First-principles data

[r2SCAN] MgNi2Al (space group Fm-3m): absorption cross section per unit volume of a small sphere in water from 400 to 700 nm = 24 μm²/μm³, absorption cross section per unit volume of a small sphere in water from 700 to 1350 nm = 7.5 μm²/μm³
[r2SCAN] amorphous Co55B22Hf18Sc5 (remark: a learned potential made the glass): harmonic specific heat at 100 K = 0.173 J/g·K, harmonic specific heat at 150 K = 0.234 J/g·K, harmonic specific heat at 200 K = 0.271 J/g·K, harmonic specific heat at 250 K = 0.295 J/g·K, harmonic specific heat at 300 K = 0.310 J/g·K, harmonic specific heat at 400 K = 0.329 J/g·K